First-principles data

Task: estimate the r²SCAN+D3(BJ) result for C₆H₆N₂O₄S in Cc, No. 9.
Answer: unit cell volume (Z = 4) 757.8 Å³ and volume per atom 9.971 Å³

Task: estimate the r²SCAN+SOC result for Ti₂SnN in P6₃/mmc, No. 194.
Answer: conventional cell volume 115.7 Å³, number of atoms in the cell 8 and volume per atom 14.46 Å³

Q: What does PET-OMAD-S (machine-learned potential) give for Nb₄AlTe₈ in F4̄3m, No. 216?
A: The cell volume (Z = 4) is 1361 Å³.

Q: What does rev-vdW-DF2 give for V5WRu4 in P4/mmm?
A: The volume of the conventional unit cell (10 atoms) is 135.6 Å³.

Task: estimate the PET-OMat-S (machine-learned potential) result for RhCuAl₃ in I4mm, No. 107.
Answer: unit cell volume (Z = 2) 140.8 Å³

Task: estimate the r²SCAN+rVV10 result for NaCl-type PrP.
Answer: unit cell volume (8 atoms) 209.9 Å³

Task: estimate the DFT (PBE) result for CoNi₂Sn₂S₂ in C2/m, No. 12.
Answer: volume of the unit cell (Z = 2) 237.0 Å³

Q: What does r2SCAN meta-GGA give for TlCrS₂ in R3m, No. 160?
A: The unit cell volume (hexagonal axes, 12 atoms) is 248.8 Å³.

Task: estimate the DFT (PBEsol) result for BaNiN in P42/mmc.
Answer: unit cell volume 107.6 Å³, number of formula units Z 2 and volume per atom 17.94 Å³

Q: What does r2SCAN meta-GGA give for Ga2Al4PNAs4 in Cm?
A: The cell volume is 479.0 Å³ and the number of atoms in the cell is 24.

Task: estimate the DFT (PBEsol) result for LiSr₄B₃N₆ in Im3̄m, No. 229.
Answer: unit cell volume (Z = 2) 404.6 Å³

Q: What does HSE06 hybrid DFT give for NaTaW₃O₁₂ in C2, No. 5?
A: The cell volume V (102 atoms) is 1459 Å³.